First-principles data

BaCaFeF<sub>7</sub> in #14 was studied in r2SCAN+U, where its total magnetic moment per atom equals 0.0 μB/atom.
Within r²SCAN, YAgCr<sub>2</sub>O<sub>8</sub> in #82 is found to have a band gap pressure coefficient of -18.7 meV/GPa, a calculated slope of E<sub>g</sub> versus the natural logarithm of volume of 1.95 eV, a calculated direct-gap volume deformation potential a<sub>V</sub> of 2.08 eV and a bulk modulus under hydrostatic loading of 105 GPa.
An excess electron self-trapped as a small polaron in AgCuAl<sub>2</sub>Se<sub>4</sub> in #121 was studied in r²SCAN (remark: no self-trapped carrier was found), where its polaron binding energy equals 0.00 eV.
As measured, unstrained Ta2O5 (phase not stated) has a band gap of 4.0 eV. Within LDA, tantalum pentoxide in #59 ((001) plane strained biaxially by +3%) is found to have a calculated E<sub>gap</sub> of 2.0 eV.
Ca<sub>2</sub>Y<sub>2</sub>Rh<sub>3</sub> in #166 was studied in r²SCAN, where its Y 4d orbital occupancy per atom equals 2.0, its normalized first moment of the occupied Y 4d projected density of states about E<sub>F</sub> equals -2.18 eV, its Rh 4d orbital occupancy per atom equals 8.7 and its normalized first moment of the occupied Rh 4d projected density of states about E<sub>F</sub> equals -1.93 eV.
Within r2SCAN+rVV10 shifted to the HSE06 gap, BaMnSbF in #129 is found to have a n<sub>∞</sub> of 2.74, a clamped-ion dielectric permittivity ε(∞) of 7.51, a refractive index n (λ = 589 nm) of 3.11, a long-wavelength birefringence of 0.288, a Δn at 589 nm of 0.277 and a lowest photon energy with direct absorption coefficient α<sub>dir</sub> ≥ 1 μm⁻¹ of 1.56 eV.
Within r²SCAN, amorphous Co66B22Ta12 (remark: a learned potential made the glass) is found to have a harmonic specific heat at 500 K of 0.372 J g⁻¹ K⁻¹ and a harmonic specific heat at 600 K of 0.379 J g⁻¹ K⁻¹.
Within r²SCAN, AgCuF<sub>4</sub> in #140 is found to have a 11 component of the elastic stiffness tensor in Voigt notation of 83.2 GPa, a 12 component of the elastic stiffness tensor in Voigt notation of 44.0 GPa, a 13 component of the elastic stiffness tensor in Voigt notation of 56.5 GPa, a 33 component of the elastic stiffness tensor in Voigt notation of 118 GPa, a 44 component of the elastic stiffness tensor in Voigt notation of 13.6 GPa and a 66 component of the elastic stiffness tensor in Voigt notation of 26.4 GPa.
a skutterudite iridium triphosphide(1 1 0) slab (top layer P, then 2 P, from the bulk band edges) was studied in HSE06, where its surface electron affinity χ equals 3.9 eV.
K<sub>3</sub>RuO<sub>4</sub>F in #140 was studied in r²SCAN, where its energy above the hull (EAH) equals 29 meV atom⁻¹, its cohesive energy (E<sub>coh</sub>) equals 4.14 eV per atom and its ρ equals 3.20 g/cm^3.
Within r²SCAN, BaAgAu in #187 is found to have a N(E<sub>F</sub>) with SOC of 0.34 per eV per atom.
Within r²SCAN, Ca<sub>3</sub>ZnSc<sub>3</sub>S<sub>8</sub> in #166 is found to have a volume-normalised absorption cross-section of a small spherical particle in water over 400–700 nm of 1.6 μm²/μm³ and a volume-normalised absorption cross-section of a small spherical particle in water over 700–1350 nm of 3.6 μm²/μm³.